| formula | symmetry | system | functional | remark | result |
|---|---|---|---|---|---|
| YCuZn | P-62m | - | DFT-HSE06 | doubtful: it includes the strain energy of another functional's geometry | energy of formation -0.34 eV per atom |
| Ba2Mg(BO3)2 | R-3m | N on O's site | r2SCAN with HSE06 band edges | - | unpaired electrons (charge +1) 2; unpaired electrons (charge 0) 1; unpaired electrons (charge -1) 0.00 |
| AlSiO3 | P-31m | - | DFT-r2SCAN | - | highest phonon frequency 997 cm-1; highest longitudinal phonon frequency at gamma 997 cm-1; mean phonon frequency 520 cm-1; Debye temperature of the mean phonon frequency 998 K; widest phonon gap 67 cm-1; zero point energy 96.8 meV/atom |
| SrGeO2 | P-1 | - | DFT-r2SCAN | - | energy of formation -2.32 eV per atom |
| CaPdAs2O6 | R3 | - | DFT-r2SCAN | - | calculated band gap 1.28 eV |
| full-Heusler Co2FeAl | - | (001) in-plane biaxial strain of -3% | DFT-HSE06 | without LO-TO splitting | top optical phonon 372 cm⁻¹ |
| Ti2Ag | I4/mmm | uniaxial strain ε = -1.5% along [001] | WC | - | volume 16.7 Å³ per atom |
| NaCrF6 | Fm-3m | - | DFT-PBEsol | - | spin polarisation near the Fermi level 100 %; largest spin moment on one atom 0.972 μB |
| Ti5Fe4Hg2 | I4/mmm | - | DFT-r2SCAN | - | volume 15.2 Å³ per atom |
| zinc pyroarsenate | C2/c | chlorine incorporated on the oxygen sublattice, 8f site at (0.05, 0.35, 0.44) | r2SCAN with HSE06 band edges | - | zero phonon line (hole capture at charge -1) 2.55 eV; relaxation energy (hole capture at charge -1) 1.37 eV; emission peak if radiative (hole capture at charge -1) 1.17 eV; emission width at 300 K (hole capture at charge -1) 0.66 eV |
| C7H19Cl2N3OPtS | Cc | - | r2SCAN+rVV10 | - | mean Bader charge (N) -1.26 e; mean Bader charge (H) 0.09 e; mean Bader charge (Pt) 0.58 e; mean Bader charge (C) 0.38 e; mean Bader charge (O) -1.35 e; mean Bader charge (S) 1.42 e |
| InNbS2 | P-6m2 | - | DFT-r2SCAN | - | width of the hyperbolic range of photon energy 0.00 eV; chroma C* 10; lightness L* 70.7; redness a* -4; yellowness b* -10; least plasma energy over polarisations 2.12 eV |
| wurtzite GaN | P63mc | B on Ga's site next to interstitial N | DFT-HSE06 | - | binding energy (positive if they attract) (Fermi level at the valence band's top) 1.76 eV; binding energy (positive if they attract) (Fermi level at mid-gap) 1.13 eV; binding energy (positive if they attract) (Fermi level at the conduction band's bottom) 1.64 eV; binding energy (positive if they attract) (between neutral defects) 1.53 eV |
| Ba3BiAs4 | Immm | - | a learned potential, harmonic, on a structure that the potential relaxed and DFT didn't | - | lowest optical phonon at Γ (negative if imaginary) by a learned potential 9 cm⁻¹; highest phonon at Γ without the LO shift by a learned potential 250 cm⁻¹; lowest phonon among the waves that double the cell (negative if imaginary) by a learned potential -14 cm⁻¹; most imaginary phonon (negative, or 0 if there is none) by a learned potential -14 cm⁻¹; top of the phonon spectrum by a learned potential 250 cm⁻¹ |
| cesium bisulfate | P2_1/c | - | DFT-r2SCAN | - | electron density of states mass 0.50 m_e; effective density of conduction states at 300 K 8.9e+18 per cm³; distance to the next conduction band 1.42 eV; hole density of states mass 32 m_e; effective density of valence states at 300 K 4.5e+21 per cm³; distance to the next valence band 0.00 eV |
| YScTaNbO8 | P2 | uniaxial strain ε = +1% along [100] | DFT-PBEsol | - | energy relative to the unstrained cell 0.626 meV/atom; uniaxial stress, positive in tension 1.648 GPa |
| Ti2GaN(0001)/VP(10-10) | - | - | r2SCAN+rVV10 | - | work of separation 3.88 J/m²; shortest distance across 2.27 Å; contact potential -0.01 eV |
| FeIr3 | I4/mmm | - | DFT-r2SCAN | - | electrons per atom (filled shells, Fe 3d) 6.5; band centre from the Fermi level (filled shells, Fe 3d) -3.48 eV; electrons per atom (filled shells, Ir 5d) 7.9; band centre from the Fermi level (filled shells, Ir 5d) -3.63 eV |
| Sc2Ge | P-62m | spin polarization neglected | DFT-r2SCAN | - | calculated band gap 0.00 eV |
| TiSnO4 | I4_1md | antimony incorporated on the tin sublattice | r2SCAN with HSE06 band edges | - | transition level above valence band (+1/0) 3.13 eV; transition level below conduction band (+1/0) 0.31 eV |
| KLi2AgI4 | I-42m | - | r2SCAN shifted to the HSE06 gap with spin–orbit coupling | - | onset of direct absorption at 1 per μm 4.07 eV; calculated onset above band gap 0.02 eV; onset of direct absorption at 10 per μm 4.92 eV; direct absorption at 589 nm 0.00 per μm; efficiency of an ideal solar cell 0.5 μm thick by direct absorption 0.0 % |
| tin(II) thiocyanate | P-1 | - | r2SCAN+rVV10 | - | energy of formation 0.12 eV per atom |
| WZn6 | Fm-3m | - | DFT-r2SCAN | - | nearest neighbours (W–Zn) 2.69 Å |
| cesium dichloroiodide | R-3m | electrons in the conduction band | r2SCAN with spin–orbit coupling | - | highest power factor over relaxation time (300 K) 31 ×10¹⁰ W/(m K² s); highest power factor over relaxation time (600 K) 47 ×10¹⁰ W/(m K² s); highest power factor over relaxation time (900 K) 44 ×10¹⁰ W/(m K² s) |
| CaZn2Sb2 | P-3m1 | - | HSE06 with spin–orbit coupling | - | undoped Seebeck coefficient (300 K) -147 μV/K; undoped Seebeck coefficient (600 K) -115 μV/K; undoped Seebeck coefficient (900 K) -102 μV/K |
| YVFe10Co | Imm2 | - | DFT-r2SCAN | - | net moment 1.86 μB per atom |
| LaMg5Ag2 | Immm | - | DFT-r2SCAN | - | width of hyperbolic range 0.00 eV; mean interband ε2 from 800 to 2500 nm 37 |
| NbCoTe2 | Cmce | freestanding sheet, number of layers: 2 | OFR2 | - | work function 4.44 eV |
| Mg2Cu6As5 | I4/mmm | - | DFT-r2SCAN | - | colour CIELAB (L*) 73; colour CIELAB (a*) 3; colour CIELAB (b*) 3; colour CIELAB (C*) 4 |
| Ba3Ti4Ta4O21 | C2/c | - | DFT-r2SCAN | - | mean Bader charge (Ba) 1.67 e; mean Bader charge (Ti) 2.35 e; mean Bader charge (Ta) 3.04 e; mean Bader charge (O) -1.27 e |
| MgGeP2O8 | C2/m | - | SevenNet-0+D3(BJ) (machine-learned potential) | - | lowest optical phonon at the zone centre (negative if imaginary) 144.3 cm⁻¹ |
| Mn2PS6 | P-31m | - | r2SCAN+rVV10 | - | mean spins with what they induce (Mn) 2.5 μB |